Na2ScGaBr6 [No. 146]
functional: r2SCAN+rVV10
EFG Vzz (Sc): -0.018 ×10²¹ V/m²
asymmetry parameter of the electric field gradient at Sc: 0.00
Sc NQCC (absolute value): 0.096 MHz
highest NQR transition frequency for Sc: 0.021 MHz
EFG Vzz (Ga): 0.38 ×10²¹ V/m²
asymmetry parameter of the electric field gradient at Ga: 0.00